Calculated properties

r2SCAN+rVV10 predicts that tetragonal MoGa$_2$O$_6$ (space group P4$_2$/mnm) has a formation energy of -2.07 eV/atom.
DFT-r2SCAN gives rhombohedral Cu$_5$Co$_3$ (space group R-3m) a formation energy of 0.10 eV/atom.
DFT-PBEsol gives rhombohedral FeKF$_6$ (space group R-3) a formation energy of -2.14 eV/atom.
r2SCAN+rVV10 predicts that cubic CuYbK$_2$Cl$_6$ (space group Fm-3m) has a formation energy of -2.04 eV/atom.
rev-vdW-DF2 predicts that 1T-tantalum diselenide (space group P-3m1) has a formation energy of -0.80 eV/atom.
MS-PBEl gives Sc2PdCu (space group P4/mmm) a formation energy of -0.63 eV/atom.
DFT-r2SCAN gives tetragonal AlCu$_2$Zr$_3$ (space group P4/mmm) a formation energy of -0.24 eV/atom.
DFT-r2SCAN gives rhombohedral ZnMg$_2$N$_2$ (space group R-3m) a formation energy of -0.66 eV/atom.
vdW-DF2 gives monoclinic OsO$_4$ (osmium tetroxide) (space group C2/c) a formation energy of -1.29 eV/atom. When it is measured, the formation enthalpy is -94.2 kcal/mol (yellow, 298 K).
DFT-r2SCAN predicts that rhombohedral Au$_3$Na$_2$KSbP (space group R3m) has a formation energy of -0.50 eV/atom.
DFT-PBEsol predicts that NaCN (space group Cc) has a formation energy of -0.14 eV/atom. In the lab, NaCN (III) shows a formation enthalpy of -21.46 kcal/mol.
DFT-r2SCAN gives a random alloy of MnCo0.25Ni0.75Si (space group Pnma) a formation energy of -0.50 eV/atom.
r2SCAN+rVV10 gives IrI2Cl (space group No. 12) a formation energy of -0.37 eV/atom.
DFT-HSE06 predicts that tetragonal WTaGeSi$_3$ (space group P4mm) has a formation energy of -0.30 eV/atom.
DFT-r2SCAN predicts that orthorhombic Al$_2$Ta (space group Pnma) has a formation energy of -0.32 eV/atom.
DFT-r2SCAN predicts that rhombohedral Cu$_5$AgCo (space group R3m) has a formation energy of 0.13 eV/atom.